Calculated properties

Within r2SCAN meta-GGA, Y4RhSn8 (Pmm2) is found to have a L* of 77, an a* coordinate in CIELAB color space of -1, a color parameter b* of 2 and a chroma C* of 2. Within r2SCAN meta-GGA, La3Ir2Ge4 (C2/m) is found to have a L* of 71, an a* coordinate in CIELAB color space of -1, a color parameter b* of -2 and a chroma C* of 2. Within r2SCAN meta-GGA, Ti5MoZn2 intermetallic (#139) is found to have a L* of 77, an a* coordinate in CIELAB color space of -2, a color parameter b* of -1 and a chroma C* of 2. Within r2SCAN meta-GGA, the iron nitride Fe3N (#20) is found to have a L* of 79, an a* coordinate in CIELAB color space of -1, a color parameter b* of 4 and a chroma C* of 4. Within r2SCAN meta-GGA, Fe3Ga (I4/mmm) is found to have a L* of 78, an a* coordinate in CIELAB color space of 0.00, a color parameter b* of 2 and a chroma C* of 2. Within r2SCAN meta-GGA, YScPdCu intermetallic (#38) is found to have a L* of 78, an a* coordinate in CIELAB color space of 1, a color parameter b* of 11 and a chroma C* of 11. Within r2SCAN meta-GGA, Ti3Ni4Si4 (Immm) is found to have a L* of 78, an a* coordinate in CIELAB color space of -1, a color parameter b* of 6 and a chroma C* of 6. Ca2Pd intermetallic (#140) was studied in r2SCAN meta-GGA, where its L* equals 84, its a* coordinate in CIELAB color space equals 1, its color parameter b* equals 22 and its chroma C* equals 22. Within r2SCAN meta-GGA, Sc3Ir2In3 intermetallic (#189) is found to have a L* of 80, an a* coordinate in CIELAB color space of -1, a color parameter b* of 7 and a chroma C* of 7. Within r2SCAN meta-GGA, Cu7Ag3 (P4/mmm) is found to have a L* of 89, an a* coordinate in CIELAB color space of 2, a color parameter b* of 8 and a chroma C* of 9. Within r2SCAN meta-GGA, PtZn5 intermetallic (#65) is found to have a L* of 88, an a* coordinate in CIELAB color space of -2, a color parameter b* of 5 and a chroma C* of 5. Within r²SCAN+rVV10, CaMg3Bi3 intermetallic (#148) is found to have a L* of 60, an a* coordinate in CIELAB color space of -4, a color parameter b* of -16 and a chroma C* of 16. Within r2SCAN meta-GGA, Hf3Zr7 intermetallic (#71) is found to have a L* of 80, an a* coordinate in CIELAB color space of 1, a color parameter b* of 2 and a chroma C* of 2. TaCu4Au5 (P4/mmm) was studied in r2SCAN meta-GGA, where its L* equals 83, its a* coordinate in CIELAB color space equals 1, its color parameter b* equals 7 and its chroma C* equals 7. Within r2SCAN meta-GGA, the samarium palladium phosphide SmPdP (#194) is found to have a L* of 74, an a* coordinate in CIELAB color space of -3, a color parameter b* of 13 and a chroma C* of 13. Within r2SCAN meta-GGA, PtGa (P213) is found to have a L* of 77, an a* coordinate in CIELAB color space of -7, a color parameter b* of 0.00 and a chroma C* of 7. Within r2SCAN meta-GGA, the silver titanium sulfide Ag3Ti3S8 (#166) is found to have a L* of 67, an a* coordinate in CIELAB color space of -6, a color parameter b* of 9 and a chroma C* of 11. Within r2SCAN meta-GGA, Zr5Al2Sb (I4/mcm) is found to have a L* of 74, an a* coordinate in CIELAB color space of 0.00, a color parameter b* of 3 and a chroma C* of 3. Zn2Ga intermetallic (#62) was studied in r2SCAN meta-GGA, where its L* equals 89, its a* coordinate in CIELAB color space equals -1, its color parameter b* equals -3 and its chroma C* equals 3. Within r2SCAN meta-GGA, ScMgCo4 intermetallic (#216) is found to have a L* of 82, an a* coordinate in CIELAB color space of 5, a color parameter b* of 3 and a chroma C* of 6. Hf2TiNi3 (Pmmn) was studied in r2SCAN meta-GGA, where its L* equals 76, its a* coordinate in CIELAB color space equals 1, its color parameter b* equals 3 and its chroma C* equals 3. Within r2SCAN meta-GGA, Pt3Ga2Ge (P21/m) is found to have a L* of 78, an a* coordinate in CIELAB color space of 2, a color parameter b* of 3 and a chroma C* of 3. BiPtS (P213) was studied in r2SCAN meta-GGA, where its L* equals 74, its a* coordinate in CIELAB color space equals 0.00, its color parameter b* equals 3 and its chroma C* equals 3. CaScPd6 intermetallic (#123) was studied in r2SCAN meta-GGA, where its L* equals 78, its a* coordinate in CIELAB color space equals -5, its color parameter b* equals -5 and its chroma C* equals 7. Within r2SCAN meta-GGA, the cerium iridium silicide CeIr2Si (#141) is found to have a L* of 79, an a* coordinate in CIELAB color space of 0.00, a color parameter b* of 0.00 and a chroma C* of 0.00. Within r2SCAN meta-GGA, Ba2Ir2GaSn3 intermetallic (#8) is found to have a L* of 70, an a* coordinate in CIELAB color space of 4, a color parameter b* of 3 and a chroma C* of 5. Within r2SCAN meta-GGA, Ca4Au2N (I4/mmm) is found to have a L* of 72, an a* coordinate in CIELAB color space of -17, a color parameter b* of 23 and a chroma C* of 29. Within r2SCAN meta-GGA, TiNiRhCu intermetallic (#47) is found to have a L* of 86, an a* coordinate in CIELAB color space of -2, a color parameter b* of 2 and a chroma C* of 3. Sc4Zn2Ga5 intermetallic (#10) was studied in r2SCAN meta-GGA, where its L* equals 75, its a* coordinate in CIELAB color space equals 1, its color parameter b* equals -1 and its chroma C* equals 1. Ba2Ag4In3Sn intermetallic (#115) was studied in r2SCAN meta-GGA, where its L* equals 85, its a* coordinate in CIELAB color space equals -4, its color parameter b* equals 12 and its chroma C* equals 13. Within r2SCAN meta-GGA, La3Au2Zn9 intermetallic (#71) is found to have a L* of 84, an a* coordinate in CIELAB color space of 1, a color parameter b* of 1 and a chroma C* of 1. Mg5Au4Ga (P4/mmm) was studied in r2SCAN meta-GGA, where its L* equals 95, its a* coordinate in CIELAB color space equals -1, its color parameter b* equals 2 and its chroma C* equals 2.